Calculated properties

CaSeO4·2H2O (No. 15) / r2SCAN+rVV10 / isochoric molar heat capacity at 50 K 35 J/(mol K) / isochoric molar heat capacity at 100 K 83 J/(mol K) / isochoric molar heat capacity at 200 K 144 J/(mol K) / isochoric molar heat capacity at 298 K 181 J/(mol K) / isochoric molar heat capacity at 600 K 232 J/(mol K) / isochoric molar heat capacity at 1000 K 257 J/(mol K)
InSe (indium(II) selenide) (No. 58) / r2SCAN+rVV10 / isochoric molar heat capacity at 50 K 21.8 J/(mol K) / isochoric molar heat capacity at 100 K 37.4 J/(mol K) / isochoric molar heat capacity at 200 K 46.0 J/(mol K) / isochoric molar heat capacity at 298 K 48.0 J/(mol K) / isochoric molar heat capacity at 600 K 49.4 J/(mol K) / isochoric molar heat capacity at 1000 K 49.8 J/(mol K) [measured: InSe (phase not stated): heat capacity 49.75 J/(mol K) (298.15 K)]
HgZnSe2 (No. 33) / r2SCAN+rVV10 / isochoric molar heat capacity at 50 K 43.2 J/(mol K) / isochoric molar heat capacity at 100 K 73.2 J/(mol K) / isochoric molar heat capacity at 200 K 91.2 J/(mol K) / isochoric molar heat capacity at 298 K 95.6 J/(mol K) / isochoric molar heat capacity at 600 K 98.8 J/(mol K) / isochoric molar heat capacity at 1000 K 99.6 J/(mol K)
rock-salt RbBr (Fm-3m) / r2SCAN+rVV10 / isochoric molar heat capacity at 50 K 34.4 J/(mol K) / isochoric molar heat capacity at 100 K 45.0 J/(mol K) / isochoric molar heat capacity at 200 K 48.6 J/(mol K) / isochoric molar heat capacity at 298 K 49.4 J/(mol K) / isochoric molar heat capacity at 600 K 49.8 J/(mol K) / isochoric molar heat capacity at 1000 K 49.8 J/(mol K) [measured: heat capacity 52.8 J/(mol K) (fcc, 298 K)]
TiOCl (titanium(III) oxide chloride) (No. 59) / r2SCAN+U+rVV10 / isochoric molar heat capacity at 50 K 10.8 J/(mol K) / isochoric molar heat capacity at 100 K 28.2 J/(mol K) / isochoric molar heat capacity at 200 K 51.3 J/(mol K) / isochoric molar heat capacity at 298 K 61.5 J/(mol K) / isochoric molar heat capacity at 600 K 70.8 J/(mol K) / isochoric molar heat capacity at 1000 K 73.5 J/(mol K)
C8H16Au2N8Zn (No. 12) / r2SCAN+rVV10 / isochoric molar heat capacity at 50 K 112 J/(mol K) / isochoric molar heat capacity at 100 K 196 J/(mol K) / isochoric molar heat capacity at 200 K 312 J/(mol K) / isochoric molar heat capacity at 298 K 392 J/(mol K) / isochoric molar heat capacity at 600 K 556 J/(mol K) / isochoric molar heat capacity at 1000 K 679 J/(mol K)
LiTaTeO6 (R3) / DFT-r2SCAN / isochoric molar heat capacity at 50 K 16.2 J/(mol K) / isochoric molar heat capacity at 100 K 57.6 J/(mol K) / isochoric molar heat capacity at 200 K 126.0 J/(mol K) / isochoric molar heat capacity at 298 K 162.9 J/(mol K) / isochoric molar heat capacity at 600 K 204.3 J/(mol K) / isochoric molar heat capacity at 1000 K 216.9 J/(mol K)
Co3Al2Si3O12 garnet / r2SCAN+U / isochoric molar heat capacity at 50 K 38 J/(mol K) / isochoric molar heat capacity at 100 K 114 J/(mol K) / isochoric molar heat capacity at 200 K 248 J/(mol K) / isochoric molar heat capacity at 298 K 332 J/(mol K) / isochoric molar heat capacity at 600 K 440 J/(mol K) / isochoric molar heat capacity at 1000 K 476 J/(mol K)